With r2SCAN meta-GGA, we obtain for Pt2ZnGa3 (P-4m2) a magnetic moment of 0.00 Bohr magnetons per atom.
Calculations on AsO$_{4}$Sb (P2$_{1}$/m, no. 11) with r2SCAN meta-GGA yield a magnetic moment of 0.00 Bohr magnetons per atom.
Calculations on AgAuCl4 (C2/c) with optB86b-vdW yield a magnetic moment of 0.00 Bohr magnetons per atom.
Calculations on Be$_{3}$HgTe$_{4}$ (I-42m, no. 121) with r2SCAN meta-GGA yield a magnetic moment of 0.00 Bohr magnetons per atom.
Calculations on Cl$_{2}$Cs$_{2}$Rb (R-3m, no. 166) with rev-vdW-DF2 yield a magnetic moment of 0.00 Bohr magnetons per atom.
With r2SCAN+rVV10, we obtain for Cl$_{4}$LuRb (P2/c, no. 13) a magnetic moment of 0.00 Bohr magnetons per atom.
Calculations on AgGe$_{2}$SbTe$_{4}$ (R3m, no. 160) with r2SCAN meta-GGA yield a magnetic moment of 0.00 Bohr magnetons per atom.
Calculations on Br$_{2}$CaF$_{8}$ (P4/mcc, no. 124) with r2SCAN meta-GGA yield a magnetic moment of 0.00 Bohr magnetons per atom.
With r2SCAN meta-GGA, we obtain for AgLiSn$_{2}$Te$_{3}$ (R3m, no. 160) a magnetic moment of 0.00 Bohr magnetons per atom.
Calculations on MoN$_{3}$Rb$_{3}$ (Cmcm, no. 63) with r2SCAN meta-GGA yield a magnetic moment of 0.29 Bohr magnetons per atom.
With r2SCAN+rVV10, we obtain for GeBr·H2O (Cm) a magnetic moment of 0.00 Bohr magnetons per atom.
Calculations on CaLiN$_{2}$Ni$_{2}$ (P-4m2, no. 115) with r2SCAN meta-GGA yield a magnetic moment of 0.00 Bohr magnetons per atom.
Calculations on AuCa$_{2}$In (P4/mmm, no. 123) with r2SCAN meta-GGA yield a magnetic moment of 0.00 Bohr magnetons per atom.
With r2SCAN meta-GGA, we obtain for BaSiZn (P6$_{3}$/mmc, no. 194) a magnetic moment of 0.00 Bohr magnetons per atom.
With r2SCAN meta-GGA, we obtain for Ag$_{3}$NaSe$_{2}$ (P-3m1, no. 164) a magnetic moment of 0.00 Bohr magnetons per atom.
With r2SCAN+rVV10, we obtain for HfK$_{2}$O$_{3}$ (P6$_{3}$/mcm, no. 193) a magnetic moment of 0.00 Bohr magnetons per atom.